We ran r2SCAN on Ta3NaK2O9 (space group P-3m1, #164) ((0001) biaxial strain, ε = -2.4%) and found that its volume is 12 Å³ per atom.
We ran r2SCAN on C6H14F2MoN2O4 (space group C2/c, #15) and found that its r²SCAN energy gap without spin-orbit interaction is 3.33 eV.